Simulation summary

Q: What does r²SCAN give for InAgNiMg (space group F-43m)?
A: The incompressibility is 99 GPa.